First-principles data

monoclinic ErSmTl₂S₄ (No. 10) was studied in r2SCAN+rVV10, where its unit-cell volume (8 atoms) equals 207.9 Å³ and its volume per atom equals 25.99 Å³. Within MACE-MPA-0+D3(BJ) (machine-learned potential), rhombohedral NbCuO₃ (No. 148) is found to have a unit-cell volume (hexagonal axes) of 348.4 Å³ and a number of atoms in the cell of 30. rhombohedral Mg₂TeCl₂ (No. 166) was studied in HSE06+D3, where its unit-cell volume (hexagonal axes) equals 346.8 Å³, its number of formula units Z equals 3 and its volume per atom equals 23.12 Å³. ScAl2B2N5 (Imm2) was studied in r2SCAN meta-GGA, where its unit-cell volume (20 atoms) equals 181.7 Å³ and its volume per atom equals 9.086 Å³. rhombohedral TaKS₃ (No. 161) was studied in GGA-PBEsol, where its unit-cell volume (hexagonal axes, Z = 6) equals 668.2 Å³. cubic GeSe₂O₆ (No. 205) was studied in r2SCAN meta-GGA, where its unit-cell volume equals 474.5 Å³ and its number of formula units Z equals 4. Within r2SCAN+rVV10, monoclinic Cr₃S₄ is found to have a unit-cell volume of 232.1 Å³ and a number of formula units Z of 2. Sc2NiAs2 (P63/mmc) was studied in r2SCAN meta-GGA, where its unit-cell volume equals 177.5 Å³ and its number of formula units Z equals 2. Within r2SCAN meta-GGA, orthorhombic MoTa (No. 65) is found to have a unit-cell volume (Z = 2) of 66.73 Å³ and a volume per atom of 16.68 Å³. MnRhIr6 (Fmmm) was studied in MACE-MPA-0 (machine-learned potential), where its unit-cell volume equals 454.2 Å³, its number of atoms in the cell equals 32 and its volume per atom equals 14.19 Å³. Within PET-OMat-S (machine-learned potential), orthorhombic EuBaH₂Cl₂ (No. 74) is found to have a unit-cell volume (24 atoms) of 516.5 Å³. tetragonal TiLaO₂Te (No. 123) was studied in GGA-PBEsol, where its unit-cell volume (Z = 1) equals 90.85 Å³ and its volume per atom equals 18.17 Å³.